Q: What does r²SCAN with HSE06's shift give for amorphous Ti30Sc25Ta23Al22 oxide (remark: a learned potential made the glass)?
A: The calculated optical gap E_opt from Tauc extrapolation is 4.337 eV and the refractive index n at λ = 633 nm is 2.114.

Q: What does r²SCAN with HSE06's shift give for Al-Hf-Ti-O glass (cation ratio Al:Hf:Ti = 78:11:11) (remark: a learned potential made the glass)?
A: The calculated optical gap E_opt from Tauc extrapolation is 4.502 eV and the refractive index n at λ = 633 nm is 1.829.